crystal & space group & system & theory & remark & result \\
\hline
CuSCN & P63mc & F on S's site & r2SCAN with HSE06 band edges & further charges may be stable & zero phonon line (electron capture at charge 0) 1.98 eV; relaxation energy (electron capture at charge 0) 0.49 eV; mean phonon energy (electron capture at charge 0) 54 meV; classical barrier to nonradiative capture (electron capture at charge 0) 1.14 eV; emission peak if radiative (electron capture at charge 0) 1.49 eV; emission width at 300 K (electron capture at charge 0) 0.43 eV \\
lanthanum zinc gallium selenide La$_{3}$ZnGaSe$_{7}$ & P6$_{3}$, no. 173 & lanthanum-on-gallium antisite & r2SCAN+rVV10 with HSE06 band edges & - & zero phonon line (hole capture at charge -2) 1.81 eV; relaxation energy (hole capture at charge -2) 0.46 eV; mean phonon energy (hole capture at charge -2) 21 meV; lower bound on the Huang Rhys factor (hole capture at charge -2) 21.8; classical barrier to nonradiative capture (hole capture at charge -2) 0.97 eV; emission peak if radiative (hole capture at charge -2) 1.34 eV \\
thortveitite-type Sc$_{2}$Si$_{2}$O$_{7}$ & - & phosphorus incorporated on the silicon sublattice & r2SCAN with HSE06 band edges & - & zero phonon line (hole capture at charge 0) 5.43 eV; relaxation energy (hole capture at charge 0) 0.98 eV; mean phonon energy (hole capture at charge 0) 81 meV; lower bound on the Huang Rhys factor (hole capture at charge 0) 12.0; classical barrier to nonradiative capture (hole capture at charge 0) 5.06 eV; emission peak if radiative (hole capture at charge 0) 4.45 eV \\
double perovskite Ba$_{2}$MgWO$_{6}$ & - & niobium incorporated on the tungsten sublattice & r2SCAN with HSE06 band edges & - & zero phonon line (electron capture at charge 0) 3.35 eV; relaxation energy (electron capture at charge 0) 0.97 eV; mean phonon energy (electron capture at charge 0) 52 meV; lower bound on the Huang Rhys factor (electron capture at charge 0) 18.7; classical barrier to nonradiative capture (electron capture at charge 0) 1.47 eV; emission peak if radiative (electron capture at charge 0) 2.39 eV \\